DFT results

According to r²SCAN, europium aluminum borate (space group C2, No. 5) has an elastic constant (C44) of 18.0 GPa, an elastic constant (C55) of 114 GPa, an elastic constant (C66) of 117 GPa, an elastic constant (C15) of -34.4 GPa, an elastic constant (C25) of -64.0 GPa and an elastic constant (C35) of -35.4 GPa.

At the r2SCAN+U level, MoTaMg2O6 (space group R3, No. 146) shows an elastic constant (C11) of 310 GPa, an elastic constant (C12) of 130 GPa, an elastic constant (C13) of 124 GPa, an elastic constant (C33) of 278 GPa, an elastic constant (C44) of 108 GPa and an elastic constant (C14) of -7.8 GPa.

According to r²SCAN, Zn6Au2Ir (space group C2/m, No. 12) has an elastic constant (C44) of 79.2 GPa, an elastic constant (C55) of 44.9 GPa, an elastic constant (C66) of 65.7 GPa, an elastic constant (C15) of 2.5 GPa, an elastic constant (C25) of 9.0 GPa and an elastic constant (C35) of -13.2 GPa.

According to r²SCAN, germanium(IV) sulfate (space group R3, No. 146) has an elastic constant (C11) of 110 GPa, an elastic constant (C12) of 30.8 GPa, an elastic constant (C13) of 51.7 GPa, an elastic constant (C33) of 115 GPa, an elastic constant (C44) of 40.3 GPa and an elastic constant (C14) of -6.0 GPa.